Computed values

Within r2SCAN with HSE06 band edges, C on O's site in La2Ta3O8S2 (space group Pnnm) (site 4g at 0.13 0.55 0, in the growth that favours it most) (remark: further charges may be stable) is found to have a formation energy with the Fermi level at midgap of 2.02 eV.

Within r2SCAN with HSE06 band edges, Mg in an interstitial position in ZnO (in the growth that favours it most) (remark: further charges may be stable) is found to have a formation energy with the Fermi level at midgap of 0.81 eV.

Within r2SCAN with HSE06 band edges, an O vacancy defect in Bi2TeO6 (space group Cmce) (site 8e at 0.25 0.25 0.25, in equilibrium with the phases into which the crystal would decompose) (remark: By its imaginary polar vibration the perfect crystal would distort at 0 K, and these numbers are for the undistorted form) is found to have a formation energy with the Fermi level at midgap of 0.51 eV.

Pb on Bi's site in BiNbO4 (space group P-1) (site 2i at 0.27 0.12 0.63, in the growth that favours it most) was studied in r2SCAN with HSE06 band edges, where its formation energy with the Fermi level at midgap equals 0.20 eV.

Within r2SCAN+rVV10 with HSE06 band edges, interstitial Hg in cinnabar (HgS) (space group P3221) (in the growth that favours it most) is found to have a formation energy with the Fermi level at midgap of 1.60 eV.

A Ge-for-P substitution in Zn7P10 (space group Fdd2) (site 16b at 0.05 0.37 0.6, in the growth that favours it most) was studied in r2SCAN with HSE06 band edges, where its formation energy with the Fermi level at midgap equals 0.58 eV.

A Si-for-Ga substitution in Ag2GaAlS4 (space group I-4) (in the growth that favours it most) was studied in r2SCAN with HSE06 band edges (remark: further charges may be stable), where its formation energy with the Fermi level at midgap equals 0.49 eV.

Mg vacancy in MgCd3Se4 (space group P-43m) (in the growth that favours it most) was studied in r2SCAN+rVV10 with HSE06 band edges, where its formation energy with the Fermi level at midgap equals 1.79 eV.

Within r2SCAN with HSE06 band edges, a Cr-for-Sc substitution in ScVO2(SeO3)2 (space group P21/c) (in the growth that favours it most) is found to have a formation energy with the Fermi level at midgap of 0.75 eV.

A vanadium-for-W substitution in WMoTe2Se2 (space group P-6m2) (in the growth that favours it most) was studied in r2SCAN+rVV10 with HSE06 band edges, where its formation energy with the Fermi level at midgap equals 0.26 eV.

Within r2SCAN with HSE06 band edges, H in an interstitial position in Ag2ZnIn2S5 (space group Cm) (in the growth that favours it most) is found to have a formation energy with the Fermi level at midgap of 0.94 eV.

Within r2SCAN with HSE06 band edges, a Si-for-Ga substitution in Ga7BN8 (space group Cm) (site 2a at 0.52 0 0.0, in the growth that favours it most) is found to have a formation energy with the Fermi level at midgap of -0.72 eV.